Simulation summary

- In4AsP3 (space group Amm2), (100) surface, ending in In2AsP over In2P2, from the bulk band edges: r2SCAN+rVV10 surface EA 4.5 eV
- hexagonal Mn4ZnGaC2 (space group P-6m2, No. 187): r2SCAN logarithmic derivative of the magnetic moment with respect to volume 0.69, inverse volume compressibility 150 GPa
- orthorhombic CsTmZnTe3(001) surface (space group Cmcm, No. 63), top layer a half-occupied layer of CsZnTe, then Te: r2SCAN+rVV10 change in distance of the outermost Zn atoms from the slab midplane on relaxation -0.40 Å, change in distance of the outermost Cs atoms from the slab midplane on relaxation -0.42 Å, change in distance of the outermost Te atoms from the slab midplane on relaxation 0.21 Å
- Sr3B2N4 (space group P212121): r2SCAN energy above hull (E_hull) 0.0 meV/atom, atomization energy per atom 5.39 eV atom⁻¹, density ρ 3.86 g cm⁻³ [expt.: Sr3B2N4 (α, cubic, Im-3m): density = 3.8 g/cm³ (calculated from X-ray cell)]
- orthorhombic CuPt3O4(121) surface (space group Pmna, No. 53): r2SCAN+rVV10 electron work function 5.7 eV
- monoclinic copper metaborate (space group Pc, No. 7): r2SCAN+U bulk elastic modulus 193 GPa
- Gd2S3-type yttrium oxide, interstitial Li atom, optimal growth conditions for forming the defect: r2SCAN with HSE06 band edges formation energy (charge +1, Fermi level at VBM) -3.41 eV, formation energy (charge 0, Fermi level at VBM) 0.85 eV
- monoclinic NaTlCeS3 (space group P2_1/m, No. 11): r2SCAN+rVV10 V_zz(Na) 0.24 ×10²¹ V/m², sodium electric field gradient (EFG) asymmetry parameter 0.00, magnitude of e²qQ/h at the Na site 0.611 MHz, Na NQR frequency ν_NQR (highest line) 0.305 MHz, V_zz(Tl) -7.00 ×10²¹ V/m², thallium electric field gradient (EFG) asymmetry parameter 0.47
- rhombohedral SrB2PtO6 (space group R-3, No. 148), pressure: 4 GPa: PBEsol minimum optical phonon frequency ω_min at the Γ point (imaginary modes negative) 124.3 cm^-1, average electronic part of the relative permittivity 4.470, long-wavelength index of refraction (isotropic average) 2.114, birefringence (n_e − n_o) -0.400
- cubic ScZrFeCu (space group F-43m, No. 216): r2SCAN electron occupation of the 3d subshell per scandium atom 1.9, normalized first moment of the occupied Sc 3d projected density of states about E_F -1.76 eV, electron occupation of the 4d subshell per zirconium atom 3.3, normalized first moment of the occupied Zr 4d projected density of states about E_F -1.92 eV, electron occupation of the 3d subshell per iron atom 6.9, normalized first moment of the occupied Fe 3d projected density of states about E_F -1.48 eV
- monoclinic Rb2PaI4Br2 (space group C2/m, No. 12): r2SCAN+rVV10 largest magnetic moment from the spin density integrated over an atomic sphere 0.98 μ_B
- indium arsenide, temperature: 600: r2SCAN+rVV10 κ_L along c at 600 K (r2SCAN-BTE) 10.71 W/mK
- β-gallium oxide (space group C2/m, No. 12), complex formed by Sn substituting for Ga and Zn substituting for Ga: PBE0 binding energy for Sn(Ga)¹⁺ + Zn(Ga)¹⁺ ⇌ (Sn(Ga)–Zn(Ga))²⁺ (isolated defects minus complex) -0.29 eV, binding energy for Sn(Ga)¹⁺ + Zn(Ga)⁰ ⇌ (Sn(Ga)–Zn(Ga))¹⁺ (isolated defects minus complex) 0.05 eV, binding energy for Sn(Ga)¹⁺ + Zn(Ga)¹⁻ ⇌ (Sn(Ga)–Zn(Ga))⁰ (isolated defects minus complex) 0.48 eV
- cubic HfPtCuIn (space group F-43m, No. 216): r2SCAN 11 component of the elastic stiffness tensor in Voigt notation 180 GPa, 12 component of the elastic stiffness tensor in Voigt notation 154 GPa, 44 component of the elastic stiffness tensor in Voigt notation 80.5 GPa
- rhombohedral ZnGaAsS (space group R3m, No. 160): r2SCAN atomic volume 21 A^3/atom
- SrPt2InGe (space group P4/nmm), (100) surface: r2SCAN electron work function 3.8 eV
- monoclinic Sr2Mg2Ga (space group C2/c, No. 15): r2SCAN shortest Mg–Ga bond length 2.88 Å, shortest Sr–Ga bond length 3.40 Å
- BaPt2S4 (space group P21/m), holes: HSE06 with spin–orbit coupling maximum power factor divided by relaxation time at 300 K 15 ×10¹⁰ W/(m K² s), maximum power factor divided by relaxation time at 600 K 25 ×10¹⁰ W/(m K² s), maximum power factor divided by relaxation time at 900 K 29 ×10¹⁰ W/(m K² s)
- TlPuHF6 (space group P1): r2SCAN calculated direct band gap 1.54 eV, calculated fundamental gap including spin–orbit effects 1.50 eV
- monoclinic Na3CrTi2S6 (space group C2/m, No. 12): r2SCAN formation energy per atom -1.5 eV atom⁻¹
- TaNb2S2Se4 (space group P3m1), on the lattice of TaPt2S2Se4: HSE06 calculated energy gap 0.0 eV
- tetragonal MgZrN2 (space group I4_1/amd, No. 141), neutral Mg vacancy, Mg-rich limit: r2SCAN defect formation energy 5.5 eV
- WCo8 (space group I4/mmm): r2SCAN position of the reflectivity dip 480 nm, reflectance R(λ_dip) 59 %
- monoclinic KCe2Te4Se2 (space group C2/m, No. 12): HSE06 calculated energy gap 0.0 eV
- tetragonal SrMgSn2 (space group P4/mmm, No. 123): r2SCAN average Bader charge of Sr 1.23 e, average Bader charge of Mg 1.23 e, average Bader charge of Sn -1.23 e
- CdInSbTe (space group R3m), electrons: r2SCAN with spin–orbit coupling (remark: The undoped crystal's own electrons and holes change the coefficient by 10 μV/K or more up to 10¹⁸ per cm³ at 900 K, and the second set's often at heavier doping and lower temperature too. Those values hang on the gap, and on giving electrons and holes the same relaxation time. r2SCAN usually makes a gap too narrow. HSE06 gives these bands a gap of 0.55 eV) Seebeck coefficient at 300 K and a carrier concentration of 1e+18 cm⁻³ -113 μV/K, Seebeck coefficient at 300 K and a carrier concentration of 1e+19 cm⁻³ -39 μV/K
- orthorhombic AgBi2F11 (space group Ibam, No. 72): r2SCAN DOS at the Fermi level 0.13 per eV per atom
- rhombohedral Al7Se10 (space group R32, No. 155): r2SCAN+rVV10 energy above hull (E_hull) 6 meV/atom, atomization energy per atom 4.10 eV atom⁻¹, density ρ 3.78 g cm⁻³
- CaLa2Ir (space group R-3m): r2SCAN interband imaginary permittivity ε″ at 0.5 eV 76, interband imaginary permittivity ε″ at 0.75 eV 42, interband imaginary permittivity ε″ at 1 eV 27, interband imaginary permittivity ε″ at 1.25 eV 21, interband imaginary permittivity ε″ at 1.5 eV 14, interband imaginary permittivity ε″ at 2 eV 6.3
- clinoenstatite (MgSiO3) (space group P21/c), holes: HSE06 with spin–orbit coupling (remark: The holes are so heavy that they may hop rather than move in bands, which the calculation assumes) maximum power factor divided by relaxation time at 300 K 6.0 ×10¹⁰ W/(m K² s), maximum power factor divided by relaxation time at 600 K 9.0 ×10¹⁰ W/(m K² s), maximum power factor divided by relaxation time at 900 K 9.1 ×10¹⁰ W/(m K² s)
- triclinic ZnInGaSe3S (space group P1, No. 1), p-type conduction: HSE06 with spin–orbit coupling maximum power factor divided by relaxation time at 300 K 11 ×10¹⁰ W/(m K² s), maximum power factor divided by relaxation time at 600 K 31 ×10¹⁰ W/(m K² s), maximum power factor divided by relaxation time at 900 K 49 ×10¹⁰ W/(m K² s)
- amorphous Hf52Al48 oxide: r2SCAN+rVV10 (remark: a learned potential made the glass) harmonic c_V at 500 K 0.446 J/(g K), harmonic c_V at 600 K 0.465 J/(g K)